Simulation summary

r2SCAN meta-GGA run on WTaGe₂Si₂ (Cm) finished: volume per atom = 14.7 Å^3/atom